Simulation summary

Compound & Space group & System & Method & Remark & Result \\
\hline
Li2BaCaAs2 & P-3m1 & - & r2SCANh & - & calculated band gap 1.4 eV \\
La$_2$GeI$_2$ & - & Br-for-I substitution in a sheet, 1 in 14 & vdW-DF3-opt1 & doubtful: it includes the strain energy of another functional's geometry & substitution energy -0.5 eV \\
HfZr$_3$ & P6$_3$/mmc, #194 & - & r2SCAN+rVV10 & - & net magnetic moment 0.0 μB/atom \\
Cu$_2$Mn(PO$_4$)$_2$ & P1, #1 & - & r2SCAN+U & - & distance to the next valence band of its spin 0.30 eV \\
Fe$_2$Pt$_2$PdNi$_2$ & C2/m, #12 & -0.5% uniaxial strain along [001] & PBEsol+DMFT & - & largest lasting moment of a d shell in the paramagnet 2.570 μB; largest instantaneous moment of a d shell 2.800 μB \\
NbNiGe & I4/mmm, #139 & - & r2SCAN & - & interband ε2 (0.5 eV) 51; interband ε2 (0.75 eV) 46; interband ε2 (1 eV) 28; interband ε2 (1.25 eV) 28; interband ε2 (1.5 eV) 28; interband ε2 (2 eV) 24 \\
ThZnGe$_2$ & I4/mmm, #139 & - & r2SCAN & - & electrons per atom (filled shells, Th 6d) 2.8; band centre from the Fermi level (filled shells, Th 6d) -3.00 eV; electrons per atom (filled shells, Th 5f) 0.6; band centre from the Fermi level (filled shells, Th 5f) -1.56 eV; electrons per atom (filled shells, Zn 3d) 9.9; band centre from the Fermi level (filled shells, Zn 3d) -7.86 eV \\
Na2H2P2O7·6H2O & C2/c & - & r2SCAN+rVV10 & - & electron mass within layers 0.53 m_e; electron density of states mass 0.52 m_e; effective density of conduction states at 300 K 9.3e+18 per cm³; distance to the next conduction band 1.01 eV; hole mass 15 m_e; hole mass within layers 36 m_e \\
digold trioxide & Fdd2, #43 & missing O atom, site 8a at 0 0 0.06 & HSE06 & - & transition level above valence band (0/-1) 1.83 eV; transition level below conduction band (0/-1) 0.68 eV \\
NiSi$_2$(110)/Mg$_3$Nb$_6$O$_{11}$(11$\bar{2}$0) & - & - & r2SCAN+rVV10 & - & shortest distance across 1.69 Å; interface dipole 1.30 eV \\
CaCu3 & R-3m & - & PET-OMat-S (machine-learned potential) & - & volume 18 Å³/atom \\
ZnPdF$_6$(01$\bar{1}$2)/c-BN(110) interface & - & - & r2SCAN+rVV10 with HSE06 band edges & - & valence offset (film less substrate) -2.01 eV; conduction offset (film less substrate) -3.90 eV \\
ZnNiCr$_4$S$_8$ & F$\bar{4}$3m, #216 & - & r2SCAN & - & quadrupole coupling size (Ni) 26.0 MHz; highest NQR line (Ni) 13.0 MHz; field gradient Vzz (Cr) -0.96 ×10²¹ V/m²; field gradient's asymmetry (Cr) 0.00; quadrupole coupling size (Cr) 3.48 MHz; highest NQR line (Cr) 1.74 MHz \\
HgCd$_3$Te$_4$ & I$\bar{4}$2m, #121 & Fe-for-Cd substitution, site 2b at 0 0 0.5 & r2SCAN+rVV10 with HSE06 band edges & - & zero phonon line (electron capture at charge +1) 0.81 eV; relaxation energy (electron capture at charge +1) 0.12 eV; emission peak if radiative (electron capture at charge +1) 0.69 eV; emission width at 300 K (electron capture at charge +1) 0.18 eV \\
Cu$_2$RhGe & Fmmm, #69 & - & r2SCAN & - & mean Bader basin volume (Cu) 11.2 Å³; mean Bader basin volume (Rh) 15.6 Å³; mean Bader basin volume (Ge) 13.3 Å³ \\
Ca$_4$PtO$_6$ & R$\bar{3}$c, #167 & p-type transport & HSE06 + spin-orbit coupling & The holes are so heavy that they may hop rather than move in bands, which the calculation assumes & highest power factor over relaxation time (300 K) 7.4 ×10¹⁰ W/(m K² s); highest power factor over relaxation time (600 K) 7.4 ×10¹⁰ W/(m K² s); highest power factor over relaxation time (900 K) 7.0 ×10¹⁰ W/(m K² s) \\
Cs$_2$LiAlCl$_6$ & Fm$\bar{3}$m, #225 & +2.25% biaxial strain in the (111) plane & vdW-DF-cx & - & energy relative to the unstrained cell 4.748 meV/atom; mean in-plane stress, positive in tension 1.303 GPa \\
(010) CaInAlS$_4$ surface & Cmcm, #63 & terminated by 2 S, with InAl beneath & r2SCAN & - & filled surface states above valence top 0.13 eV; tensile surface stress averaged over directions 0.8 N/m \\
PbMo6Se8 & R-3 & - & r2SCAN & - & formation energy -0.6 eV/atom \\
Li$_3$PaPu$_3$S$_8$ & R$\bar{3}$m, #166 & - & r2SCAN & - & effective density of valence states at 300 K 3.1e+20 per cm³; distance to the next valence band of its spin 0.58 eV; distance to the valence top of the other spin 2.31 eV \\
MnSe & I-4m2 & Cu substituting for Mn, 1 in 16 & HSE06 & doubtful: it includes the strain energy of another functional's geometry & substitution energy 2.3 eV \\
silver(I) hexafluorophosphate & Fm$\bar{3}$m, #225 & - & r2SCAN shifted to the HSE06 gap & - & refractive index at long wavelengths 1.35; electronic permittivity 1.83; refractive index at 589 nm 1.36; Abbe number 98; onset of direct absorption at 1 per μm 6.35 eV; calculated onset above band gap 0.88 eV \\
Pd$_5$CuGa$_6$ & Cmmm, #65 & - & r2SCAN & - & interband ε2 (3 eV) 8.8; interband ε2 (5 eV) 7.6 \\
wurtzite aluminium nitride & - & Zn–O defect pair ($\mathrm{Zn_{Al}}$–$\mathrm{O_{N}}$) & HSE06 & at or just beyond a band edge in HSE06 & transition level above valence band (0/-2) 5.62 eV; transition level below conduction band (0/-2) -0.02 eV \\